| formula | symmetry | method | result |
|---|---|---|---|
| CrCuK2S4 | Fddd | r2SCAN + SOC | orbital moment μL of Cu for spins parallel to the c axis 0.006 μ_B; orbital moment μL of Cr for spins parallel to the c axis -0.013 μ_B; m_orb(Cu) for M ∥ b 0.009 μ_B; m_orb(Cr) for M ∥ b -0.019 μ_B |
| IrBi2O6 | Pc | r2SCAN | avg. Bader charge (Bi) 2.03 e; avg. Bader charge (Ir) 2.27 e; avg. Bader charge (O) -1.05 e |